{"formula": "Ba3ThTl2Pb6", "sg": "P-3m1", "xc": "r2SCAN+rVV10", "magnetic moment [μB per formula unit]": 0.00}
{"formula": "monoclinic double perovskite NbYSr2O6", "xc": "DFT-r2SCAN", "total magnetization per formula unit [Bohr magnetons]": 0.00}
{"formula": "AlIn2NaTe4", "sg": "I222, No. 23", "xc": "r2SCAN+rVV10", "total spin moment per formula unit [μB]": 0.00}
{"formula": "Y6CrGe", "sg": "P-4", "xc": "DFT-r2SCAN", "net magnetic moment [μB/formula unit]": 0.00}
{"formula": "SnFe3", "sg": "Fm-3m, No. 225", "xc": "WC", "net moment [μB/formula unit]": 6.05}
{"formula": "Ag2Te2S", "sg": "C2/m, No. 12", "xc": "r2SCAN+rVV10", "total spin moment [μB/formula unit]": 0.00}
{"formula": "Zn2SeF2", "sg": "P-4m2", "xc": "r2SCAN+rVV10", "total magnetic moment [μB/formula unit]": 0.00}
{"formula": "L11 PtAg", "sg": "R-3m", "xc": "DFT-r2SCAN", "magnetic moment per formula unit [μB]": 0.00}
{"formula": "Na3SrFe2(PO4)3", "sg": "C2/c", "xc": "r2SCAN+U", "magnetic moment [μB per formula unit]": 0.00}
{"formula": "CuPdNi2Mn2", "sg": "I4/mmm, No. 139", "xc": "DFT-PBEsol", "remark": "another spin order may be lower", "total magnetic moment [μB/formula unit]": 8.72}
{"formula": "RuNi2Mg4O8", "sg": "Pmmn, No. 59", "xc": "r2SCAN+U", "remark": "the magnetic order is undecided", "total magnetization per formula unit [Bohr magnetons]": 2.00}
{"formula": "NbSr2N3", "sg": "Cmc21, No. 36", "xc": "DFT-PBE", "magnetic moment per formula unit [μB]": 0.00}